Calculated properties

Calculations on NbRh (P4/mmm) with PBE yield a volume of the unit cell (Z = 1) of 31.74 Å³.